DFT results

With r²SCAN, we obtain for YScPdAu (F-43m) an electrons per atom (filled shells, Au 5d) of 9.6 and a band centre from the Fermi level (filled shells, Au 5d) of -5.31 eV. Calculations on CrFe2Rh (Pmm2) with r²SCAN yield a resistivity times mean free path along worst axis of 15.8 ×10⁻¹⁶ Ω m² and a spin polarisation of current of 4 %. Calculations on Ni7Pd3 (C2/m) with r2SCAN + spin-orbit coupling yield a spin magnetisation of 0.66 T. Calculations on Bi4SO3Te2 (C222) with rMS-RPBEl (remark: doubtful: it includes the strain energy of another functional's geometry) yield a formation energy of -0.45 eV/atom. Calculations on SrPtP (P213) with r²SCAN yield a field gradient Vzz (Sr) of -0.16 ×10²¹ V/m², a field gradient's asymmetry (Sr) of 0.00, a quadrupole coupling size (Sr) of 1.21 MHz, a highest NQR line (Sr) of 0.202 MHz, a field gradient Vzz (P) of -1.90 ×10²¹ V/m² and a field gradient's asymmetry (P) of 0.00. Calculations on CaNiGa6 (P4/mmm) with r²SCAN yield an elastic constant (C11) of 138 GPa, an elastic constant (C12) of 33.8 GPa, an elastic constant (C13) of 60.1 GPa, an elastic constant (C33) of 133 GPa, an elastic constant (C44) of 35.8 GPa and an elastic constant (C66) of 32.8 GPa. Calculations on C8H10Cu2F4N4O2 (P21/c) with HSE yield a calculated least direct gap of 3.46 eV. Calculations on interstitial C (C_i) in monoclinic HfO2 (P21/c) with HSE (remark: further charges may be stable) yield a zero phonon line (hole capture at charge +1) of 3.51 eV, a relaxation energy (hole capture at charge +1) of 1.70 eV, an emission peak if radiative (hole capture at charge +1) of 1.81 eV and an emission width at 300 K (hole capture at charge +1) of 0.92 eV.